Calculated properties

Crystal & Space group & Theory & Result \\
\hline
Hf$_3$CP & Cmcm & r²SCAN & conventional cell volume (Z = 4) 317.6 Å³ \\
Sc9B & C2/m & r²SCAN & volume of the conventional unit cell (Z = 4) 908.8 Å³; volume per atom 22.72 Å³ \\